Calculated properties

compound & space group & method & result & experiment \\
\hline
LaYCu$_{2}$O$_{2}$Te$_{2}$ & P4mm & DFT (r2SCAN) & energy above the convex hull 38 meV/atom; E$_{coh}$ 5.30 eV per atom; ρ$_{calc}$ 6.82 g/cm³; formation enthalpy with spin-orbit coupling -2.033 eV per atom & - \\
CoF$_{3}$ & C2/m & r2SCAN+U+rVV10 & energy above the convex hull 91 meV/atom; ρ$_{calc}$ 3.79 g/cm³ & CoF3 (hexagonal, R-3c): density 3.88 g/cm³ \\
C$_{6}$H$_{8}$BKN$_{4}$ & Cmc2$_{1}$ & r2SCAN+rVV10 & energy above the convex hull 253 meV/atom; E$_{coh}$ 4.71 eV per atom; ρ$_{calc}$ 1.48 g/cm³ & - \\
K$_{3}$La$_{3}$HfSe$_{8}$ & R$\bar{3}$m & r2SCAN+rVV10 & energy above the convex hull 29 meV/atom; E$_{coh}$ 4.87 eV per atom; ρ$_{calc}$ 4.58 g/cm³; formation enthalpy with spin-orbit coupling -1.957 eV per atom & - \\
Ag$_{2}$PbF$_{4}$ & I4$_{1}$/amd & DFT (r2SCAN) & energy above the convex hull 32 meV/atom; E$_{coh}$ 3.45 eV per atom; ρ$_{calc}$ 7.43 g/cm³; formation enthalpy with spin-orbit coupling -1.669 eV per atom & - \\
Cs$_{3}$Ba$_{2}$NpSe$_{6}$ & C2/m & r2SCAN+rVV10 & energy above the convex hull 22 meV/atom; E$_{coh}$ 4.10 eV per atom; ρ$_{calc}$ 5.14 g/cm³; formation enthalpy with spin-orbit coupling -1.774 eV per atom & - \\
Ag$_{2}$InSbS$_{4}$ & Pmn2$_{1}$ & r2SCAN+rVV10 & energy above the convex hull 71 meV/atom; E$_{coh}$ 3.35 eV per atom; ρ$_{calc}$ 5.05 g/cm³; formation enthalpy with spin-orbit coupling -0.332 eV per atom & - \\
Gd$_{3}$SbO$_{7}$ & Cmcm & DFT (r2SCAN) & energy above the convex hull 0.0 meV/atom; E$_{coh}$ 6.29 eV per atom; ρ$_{calc}$ 7.77 g/cm³; formation enthalpy with spin-orbit coupling -3.153 eV per atom & - \\
K$_{2}$NaPaSe$_{4}$ & P2/m & r2SCAN+rVV10 & energy above the convex hull 19 meV/atom; E$_{coh}$ 4.15 eV per atom; ρ$_{calc}$ 4.61 g/cm³; formation enthalpy with spin-orbit coupling -1.573 eV per atom & - \\
C$_{15}$H$_{12}$N$_{4}$O & P$\bar{1}$ & r2SCAN+rVV10 & energy above the convex hull 270 meV/atom; E$_{coh}$ 5.17 eV per atom; ρ$_{calc}$ 1.52 g/cm³ & - \\
LaZrSbO$_{6}$ & P312 & DFT (r2SCAN) & energy above the convex hull 50 meV/atom; E$_{coh}$ 6.16 eV per atom; ρ$_{calc}$ 5.69 g/cm³; formation enthalpy with spin-orbit coupling -2.914 eV per atom & - \\
SrSb$_{2}$F$_{12}$ & P$\bar{1}$ & r2SCAN+rVV10 & energy above the convex hull 0.0 meV/atom; E$_{coh}$ 4.12 eV per atom; ρ$_{calc}$ 4.73 g/cm³; formation enthalpy with spin-orbit coupling -2.906 eV per atom & - \\